First-principles data

1. As1 Mg1 Se3 (R-3): r²SCAN+rVV10 theoretical dE_g^dir/d ln V -0.27 eV, hydrostatic bulk modulus 23.6 GPa